Calculated properties

r2SCAN+U gives FeInO3 [R-3] an E_hull of 54 meV/atom and a ρ_calc of 6.33 g/cc.
r2SCAN+U predicts that W(PO4)F [C2/c, no. 15] has an E_hull of 0.0 meV/atom and a ρ_calc of 5.24 g/cc.
DFT (r2SCAN) predicts that RbNaCd3O4 [Cm, no. 8] has an E_hull of 7 meV/atom, an E_coh per atom of 3.10 eV atom⁻¹ and a ρ_calc of 5.52 g/cc.
DFT (r2SCAN) predicts that AgPO3 [P21/c] has an E_hull of 0.0 meV/atom, an E_coh per atom of 4.66 eV atom⁻¹ and a ρ_calc of 4.72 g/cc.
r2SCAN+U+rVV10 gives V2AtCl5 [Pm, no. 6] an E_hull of 109 meV/atom, a ρ_calc of 3.75 g/cc and a formation enthalpy with spin-orbit coupling of -1.235 eV atom⁻¹.
DFT (r2SCAN) gives Fr2SeF6 [P-3m1, no. 164] an E_hull of 0.0 meV/atom, a ρ_calc of 5.83 g/cc and a formation enthalpy with spin-orbit coupling of -2.362 eV atom⁻¹.
r2SCAN+U+rVV10 gives NaTlMnCl4 [P2_1/m, no. 11] an E_hull of 85 meV/atom, a ρ_calc of 3.74 g/cc and a formation enthalpy with spin-orbit coupling of -1.542 eV atom⁻¹.
r2SCAN+rVV10 gives In2Ga3As3S3 [Pmm2] an E_hull of 35 meV/atom, an E_coh per atom of 3.54 eV atom⁻¹ and a ρ_calc of 4.69 g/cc.
r2SCAN+U predicts that Zr2MoO6 [P-1, no. 2] has an E_hull of 74 meV/atom and a ρ_calc of 6.08 g/cc.
DFT (r2SCAN) gives Cu3O2(BO3) [P2_1/c, no. 14] an E_hull of 28 meV/atom, an E_coh per atom of 4.78 eV atom⁻¹ and a ρ_calc of 5.20 g/cc.
DFT (r2SCAN) predicts that Na2LaHgF8 [P-1, no. 2] has an E_hull of 49 meV/atom, an E_coh per atom of 4.03 eV atom⁻¹, a ρ_calc of 5.17 g/cc and a formation enthalpy with spin-orbit coupling of -2.903 eV atom⁻¹.
r2SCAN+rVV10 gives RbLi2Br3 [Immm, no. 71] an E_hull of 6 meV/atom, an E_coh per atom of 3.24 eV atom⁻¹ and a ρ_calc of 3.49 g/cc.